First-principles data

Ca3Ni2Si3 in Cmcm, orthorhombic was studied in r²SCAN, where its real part of the dielectric constant at a wavelength of 633 nm equals -0.64 and its dielectric loss factor ε″ at 633 nm wavelength equals 10.
NbSi in Pnma was studied in r²SCAN, where its real part of the dielectric constant at a wavelength of 633 nm equals -1.3 and its dielectric loss factor ε″ at 633 nm wavelength equals 21.
Ca2Pd3CuAs4 in P-4m2, tetragonal was studied in r²SCAN, where its real part of the dielectric constant at a wavelength of 633 nm equals -6.7 and its dielectric loss factor ε″ at 633 nm wavelength equals 7.6.
YRhCu4 in Cmmm was studied in r²SCAN, where its real part of the dielectric constant at a wavelength of 633 nm equals -10 and its dielectric loss factor ε″ at 633 nm wavelength equals 27.